orthorhombic Ba₃Zn₂Ga₃ (Cmcm) was studied in r2SCAN, where its intraband plasma frequency equals 2.74 eV, its Fermi-surface rms average of v_F equals 3.84 ×10⁵ m/s, its figure of merit ρ_0λ equals 27.2 ×10⁻¹⁶ Ω m², its smallest principal plasma frequency equals 1.92 eV, its maximum plasma frequency equals 3.51 eV and its ρλ along the most favorable axis equals 17.7 ×10⁻¹⁶ Ω m².
cubic BaCa₃Pt (Pm-3m) was studied in r2SCAN, where its intraband plasma frequency equals 2.69 eV, its Fermi-surface rms average of v_F equals 4.10 ×10⁵ m/s, its figure of merit ρ_0λ equals 29.7 ×10⁻¹⁶ Ω m² and its transport spin polarisation equals -7 %.
La12In3Sn (P4/mmm) was studied in r2SCAN, where its intraband plasma frequency equals 3.13 eV, its Fermi-surface rms average of v_F equals 3.24 ×10⁵ m/s, its figure of merit ρ_0λ equals 17.8 ×10⁻¹⁶ Ω m², its smallest principal plasma frequency equals 3.00 eV, its maximum plasma frequency equals 3.19 eV and its ρλ along the most favorable axis equals 16.8 ×10⁻¹⁶ Ω m².
Within r²SCAN+rVV10, monoclinic SrPd₂Bi₃ (C2/m) is found to have an intraband plasma frequency of 3.24 eV, a Fermi-surface rms average of v_F of 5.04 ×10⁵ m/s, a figure of merit ρ_0λ of 25.7 ×10⁻¹⁶ Ω m², a smallest principal plasma frequency of 2.22 eV, a maximum plasma frequency of 3.74 eV and a ρλ along the most favorable axis of 20.2 ×10⁻¹⁶ Ω m².
Within r2SCAN, orthorhombic Y₃RhPd₂ (Cmmm) is found to have an intraband plasma frequency of 5.39 eV, a Fermi-surface rms average of v_F of 6.77 ×10⁵ m/s, a figure of merit ρ_0λ of 11.8 ×10⁻¹⁶ Ω m², a smallest principal plasma frequency of 5.26 eV, a maximum plasma frequency of 5.56 eV and a ρλ along the most favorable axis of 11.3 ×10⁻¹⁶ Ω m².
Within r2SCAN, trigonal Ti₄Pd₃Zn₂ (P-3m1) is found to have an intraband plasma frequency of 2.57 eV, a Fermi-surface rms average of v_F of 2.80 ×10⁵ m/s, a figure of merit ρ_0λ of 22.6 ×10⁻¹⁶ Ω m², a smallest principal plasma frequency of 2.29 eV, a maximum plasma frequency of 3.04 eV and a ρλ along the most favorable axis of 17.9 ×10⁻¹⁶ Ω m².
tetragonal Pt₁₂Ga₃Si (P4/mmm) was studied in r2SCAN, where its intraband plasma frequency equals 3.25 eV, its Fermi-surface rms average of v_F equals 3.36 ×10⁵ m/s, its figure of merit ρ_0λ equals 16.7 ×10⁻¹⁶ Ω m², its smallest principal plasma frequency equals 3.22 eV, its maximum plasma frequency equals 3.27 eV and its ρλ along the most favorable axis equals 16.1 ×10⁻¹⁶ Ω m².
Within r2SCAN, monoclinic Sc₂CrSi₂ (C2/m) is found to have an intraband plasma frequency of 1.63 eV, a Fermi-surface rms average of v_F of 1.80 ×10⁵ m/s, a figure of merit ρ_0λ of 39.2 ×10⁻¹⁶ Ω m², a smallest principal plasma frequency of 1.24 eV, a maximum plasma frequency of 1.86 eV and a ρλ along the most favorable axis of 27.9 ×10⁻¹⁶ Ω m².
orthorhombic SrIn₃ (Pmmn) was studied in r2SCAN, where its intraband plasma frequency equals 4.75 eV, its Fermi-surface rms average of v_F equals 8.42 ×10⁵ m/s, its figure of merit ρ_0λ equals 20.1 ×10⁻¹⁶ Ω m², its smallest principal plasma frequency equals 1.80 eV, its maximum plasma frequency equals 6.26 eV and its ρλ along the most favorable axis equals 13.4 ×10⁻¹⁶ Ω m².
YAg2Au8 (C2/m) was studied in r2SCAN, where its intraband plasma frequency equals 4.85 eV, its Fermi-surface rms average of v_F equals 7.79 ×10⁵ m/s, its figure of merit ρ_0λ equals 17.5 ×10⁻¹⁶ Ω m², its smallest principal plasma frequency equals 4.51 eV, its maximum plasma frequency equals 5.14 eV and its ρλ along the most favorable axis equals 15.6 ×10⁻¹⁶ Ω m².
Within r2SCAN, orthorhombic Mg₂Ag₄Zn (Cmmm) is found to have an intraband plasma frequency of 6.86 eV, a Fermi-surface rms average of v_F of 10.4 ×10⁵ m/s, a figure of merit ρ_0λ of 11.4 ×10⁻¹⁶ Ω m², a smallest principal plasma frequency of 5.81 eV, a maximum plasma frequency of 8.17 eV and a ρλ along the most favorable axis of 8.65 ×10⁻¹⁶ Ω m².
monoclinic Cu₇Ag (C2/m) was studied in r2SCAN, where its intraband plasma frequency equals 8.52 eV, its Fermi-surface rms average of v_F equals 10.9 ×10⁵ m/s, its figure of merit ρ_0λ equals 7.56 ×10⁻¹⁶ Ω m², its smallest principal plasma frequency equals 8.48 eV, its maximum plasma frequency equals 8.54 eV and its ρλ along the most favorable axis equals 7.35 ×10⁻¹⁶ Ω m².
Within r²SCAN+U, cubic Mn₂Am₂O₇ (Fd-3m) is found to have an intraband plasma frequency of 1.41 eV, a Fermi-surface rms average of v_F of 1.44 ×10⁵ m/s, a figure of merit ρ_0λ of 38.4 ×10⁻¹⁶ Ω m² and a transport spin polarisation of 100 %.
monoclinic YFe₂O₄ (C2/m) was studied in r²SCAN+U, where its intraband plasma frequency equals 1.76 eV, its Fermi-surface rms average of v_F equals 3.04 ×10⁵ m/s, its figure of merit ρ_0λ equals 48.3 ×10⁻¹⁶ Ω m², its smallest principal plasma frequency equals 0.03 eV, its maximum plasma frequency equals 3.02 eV and its ρλ along the most favorable axis equals 16.4 ×10⁻¹⁶ Ω m².
hexagonal Tc₆PdPt (P-6m2) was studied in r2SCAN, where its intraband plasma frequency equals 5.36 eV, its Fermi-surface rms average of v_F equals 6.66 ×10⁵ m/s, its figure of merit ρ_0λ equals 12.1 ×10⁻¹⁶ Ω m², its smallest principal plasma frequency equals 5.01 eV, its maximum plasma frequency equals 5.99 eV and its ρλ along the most favorable axis equals 9.30 ×10⁻¹⁶ Ω m².
Within r2SCAN, orthorhombic LaMgPtAl (Amm2) is found to have an intraband plasma frequency of 3.23 eV, a Fermi-surface rms average of v_F of 4.11 ×10⁵ m/s, a figure of merit ρ_0λ of 20.5 ×10⁻¹⁶ Ω m², a smallest principal plasma frequency of 3.04 eV, a maximum plasma frequency of 3.55 eV and a ρλ along the most favorable axis of 17.9 ×10⁻¹⁶ Ω m².